r2SCAN predicts that the lithium aluminum selenide LiAlSe2 [#33] has an average Bader charge of Li of 0.88 e, an average Bader charge of Al of 2.24 e and an average Bader charge of Se of -1.56 e.
r2SCAN+rVV10 predicts that CuC3N7H4 [#2] has an E above hull of 400 meV/atom, an E_coh per atom of 4.44 eV atom⁻¹ and a ρ_calc of 2.06 g/cc.
PBEsol+DMFT gives the tantalum vanadium carbide Ta5VC6 [#164] a max. long-lived d moment (PM state) of 0.190 μB, a largest instantaneous d-shell magnetic moment of 1.773 μB and a mass enhancement factor of 1.089.
r2SCAN gives Sc2Pt2Ga3Sn intermetallic [#8] a perceptual lightness L* of 78, a colour parameter a* of 1, a CIELAB b* of 3 and a chroma C* of 3.
r2SCAN+rVV10 predicts that As1 Sb1 Sr4 [#123] has a K0 of 34 GPa.
r2SCAN+rVV10 predicts that I4/mcm W5Si3(100) on Fm-3m PbS(100) has a shortest nearest-neighbor distance across the interface of 2.37 Å.
PET-OMAD-S (machine-learned potential) predicts that Sr6SSe3Te2 [C2/m] (remark: without LO-TO splitting) has a maximum zone-center phonon frequency (no LO-TO splitting) of 186 1/cm.
r2SCAN predicts that the barium iron nitride Ba3FeN3 [#176] has a number of interstitial electrons per formula unit of 0.10.
HSE06 gives Mn incorporated on Al or Ga sites at the Al0.25Ga0.75N/GaN(0001) heterojunction interface (2.85×10¹⁴ atoms/cm²) an E_seg (relative to bulk GaN) of -0.01 eV and a band offset shift (Al0.25Ga0.75N − GaN) of 0.11 eV.
r2SCAN gives VNi4Pt3 intermetallic [#139] a mean Bader basin volume V_Bader of V of 9.3 Å³, a mean Bader basin volume V_Bader of Ni of 10.5 Å³ and a mean Bader basin volume V_Bader of Pt of 16.6 Å³.
r2SCAN+rVV10 with HSE06 band edges predicts that N on Te's site in Cu2CdSiTe2Se2 [Fmm2] (in the growth that favours it most) has a charge-state 0 formation energy (EF at the VB maximum) of 3.31 eV and a charge-state -1 formation energy (EF at the VB maximum) of 3.36 eV.
r2SCAN predicts that the 121Sb Mössbauer spectrum of Ac1 O6 Sb1 Zr1 [#163] has a δIS (Sb, rel. to InSb) of 8.22 mm/s, a Mössbauer quadrupole coupling of antimony of -0.42 mm/s, a Vzz at the Sb nucleus of 0.96 ×10²¹ V/m² and a Sb-site field-gradient asymmetry parameter of 0.00.
r2SCAN predicts that wurtzite LaN has a B/G of 4.23, a longitudinal speed of sound of 4.49 km s⁻¹, a vt of 1.90 km s⁻¹, a mean sound velocity vm of 2.15 km s⁻¹, a Debye temperature (ΘD) of 229 K and a κph,min of 0.59 W m⁻¹ K⁻¹. When LaN (B1, Fm-3m) is measured, the Debye temperature is 300 K (calorimetric, computed per mole of metal atoms only, low-temperature specific heat).
r2SCAN with HSE06 band edges predicts that a hydrogen interstitial defect (H_i) in Se4 Te1 Zn5 [#119] (optimal growth conditions for forming the defect) has a formation energy with the Fermi level at midgap of 2.12 eV.
r2SCAN gives the titanium sulfide Ti2S3 [#12] a V/N of 17.5 A^3/atom.
HSE06 predicts that the (010) surface of AgNiF5 [C2/c] (ending in half a plane of F over 3 F, from the bulk band edges) has a surface electron affinity χ of 8.17 eV.
r2SCAN+U gives the potassium cobalt oxide K6Co2O5 [#136] a highest spin moment in any atom-centred sphere of 2.34 μB and an E(best non-AM order) − E(best AM order) of -53 meV per magnetic atom.
r2SCAN gives the barium titanium vanadium oxide BaTiV2O8 [#164] a hole eff. mass (ab plane) of 1.5 m0.
PBEsol predicts that the cadmium titanium nitride CdTiN2 [#122] (fixed ZnTiN2 cell) has an effective mass of electrons of 0.48 m0.
r2SCAN gives the lanthanum iron silicide La2FeSi2 [#12] a mean Fe spin moment together with the spin it induces in its surroundings of 2.25 μB.
r2SCAN gives the palladium germanide PdGe4 [#68] a perceptual lightness L* of 86, a colour parameter a* of -1, a CIELAB b* of -2 and a chroma C* of 2.
r2SCAN and r2SCAN+rVV10 predicts that S3 Se1 Sn2 [#6] has a static relative permittivity of 14.0.
r2SCAN+U predicts that KSrMnO4 [P212121] has an E above hull of 0.0 meV/atom and a ρ_calc of 3.86 g/cc.
r2SCAN+U gives the strontium nickel tantalum oxide Sr2NiTaO6 [#225] a K0 of 160 GPa.
r2SCAN predicts that the hafnium zirconium carbide HfZr3C [#221] has a formation energy of -0.31 eV atom⁻¹.
r2SCAN predicts that Ag3In(IO3)6 [P-1] has an effective mass of holes at an angle of 18° to [1−11] of 42 m0.
PBEsol gives TiWPtAl3 intermetallic [#38] a formation energy of -0.48 eV atom⁻¹.
r2SCAN gives the vanadium gallium carbide V5Ga2C3 [#166] a line resistivity at 8 nm linewidth and 300 K (square cross-section, r2SCAN with any spin-orbit coupling correction) of 25.5 μΩ·cm, a Drude relaxation time at room temperature (r2SCAN, with any spin-orbit correction) of 17.2 fs, a r2SCAN Ziman electron-phonon resistivity at 77 K, SOC-corrected where applicable of 1.48 μΩ·cm, a Drude plasma frequency from r2SCAN, SOC-corrected where applicable of 3.53 eV, a r2SCAN phonon-limited temperature coefficient of resistivity α at room temperature with any correction for spin-orbit coupling of 0.480 % per K and a resistivity anisotropy ρ_max/ρ_min (r2SCAN, with any spin-orbit correction) of 6.34.
r2SCAN+rVV10 gives the cesium lithium magnesium sulfide CsLiMgS2 [#12] an E above hull of 21 meV/atom, an E_coh per atom of 3.67 eV atom⁻¹ and a ρ_calc of 3.07 g/cc.
r2SCAN+rVV10 predicts that NiPdTe4 [P2/m] has an energy of exfoliation of 37.8 meV/Å², an energy cost per atom of exfoliating a layer of 171 meV/atom, a N(EF) of the monolayer of 0.37 per eV per atom, a work function of the layer of 4.57 eV and a monolayer thickness between outermost atomic centers of 2.81 Å.
r2SCAN+rVV10 gives the manganese indium gallium arsenide Mn3InGaAs4 [#65] a V/N of 18.5 A^3/atom.
r2SCAN+rVV10 gives B1 Cs2 Na1 P2 [#12] an effective mass of electrons of 0.57 m0.